Computed values

[PBEsol+DMFT at 600 K with U = 3.9 eV and a fixed double counting] Cr2B3 (Cmcm), u: 3.9, double counting: fixed, bands: pbesol, kelvin: 600: magnetic ions' share of the states at the poorer edge of the gap by DMFT, taken as 0 if there is no gap or a wide band sets it = 0.00 %
[r²SCAN] ErNiAl2 (Cmcm): elastic constant (C44) = 72.9 GPa, elastic constant (C55) = 111 GPa, elastic constant (C66) = 61.0 GPa
[HSEsol] YTiWO5N (Pna2_1): calculated least direct gap = 3.72 eV, density = 6.71 g/cm³, energy above competing phases = 63 meV/atom
[r2SCAN's bands fitted to HSE06's (with spin-orbit coupling)] PoSe2 (P-3m1), temperature: 600, bands: hse06, carriers: electrons, doping: 19: band gap of the bands used, in HSE06 with spin-orbit coupling = 0.16 eV
[r2SCAN+rVV10] KNaTe (Pnma): bulk modulus = 20 GPa
[r²SCAN] PdNiGe2 (P21/m), Ga substituting for Ge (8-fold site), 12.5% Ga: lattice constant a = 5.586 Å, lattice constant b = 3.460 Å, lattice constant c = 6.080 Å, mean distance from the doped site to its 8 nearest neighbours = 2.601 Å, change in volume per atom = -0.395 %
[r2SCAN+rVV10] K2PbCr2O8 (R-3m): calculated widest gap near the Fermi level = 2.648 eV, calculated gap between filled and empty levels = 2.648 eV
[r²SCAN] Y4MgGa12 (Im-3m) (remark: metallic, and in good metals electrons carry most of the heat): bulk over shear modulus = 2.10, longitudinal sound speed = 4.47 km/s, transverse sound speed = 2.41 km/s, mean sound speed = 2.69 km/s, Debye temperature = 298 K, minimum lattice thermal conductivity = 0.72 W/(m K)
[r2SCAN+rVV10] GaAlGeO5 (P-1): calculated band gap = 4.14 eV
[HSE06] Na(BF4)2 (C2/m): sizes of the largest moments within atomic spheres (F) = 0.41 μB
[r²SCAN] MgZr2Al2 (P4/mbm): plasma frequency = 2.02 eV, rms Fermi velocity = 3.46 ×10⁵ m/s, resistivity times mean free path = 43.0 ×10⁻¹⁶ Ω m², lowest plasma frequency = 1.93 eV, highest plasma frequency = 2.06 eV, resistivity times mean free path along best axis = 40.3 ×10⁻¹⁶ Ω m²
[r²SCAN] Rb3Al2H9 (P6_3/mmc): nearest neighbours (Al–H) = 1.68 Å, nearest neighbours (Rb–H) = 2.88 Å
[r2SCAN with HSE06 band edges] bridgmanite (MgSiO3) (Pnma), N on O's site, site 8d at 0.2 0.55 0.7: transition level above valence band (+1/0) = 1.76 eV, transition level below conduction band (+1/0) = 6.18 eV, transition level above valence band (0/-1) = 2.85 eV, transition level below conduction band (0/-1) = 5.08 eV
[r²SCAN] GaVMo3S8 (R3m): Curie temperature = 132 K, mean field temperature = 168 K, Curie Weiss temperature = 168 K, magnon bandwidth = 59 meV, spin wave stiffness = 334 meV Å², exchange stiffness = 1.1 pJ/m
[r2SCAN+rVV10] Au2HfTe3 (P2_1/m): plasma frequency = 0.88 eV, rms Fermi velocity = 2.51 ×10⁵ m/s, resistivity times mean free path = 181 ×10⁻¹⁶ Ω m², lowest plasma frequency = 0.56 eV, highest plasma frequency = 1.22 eV, resistivity times mean free path along best axis = 99.1 ×10⁻¹⁶ Ω m²
[r²SCAN] BaTiTeO6 (P312): refractive indices for light polarised (across c) = 2.004, refractive indices for light polarised (along c) = 1.753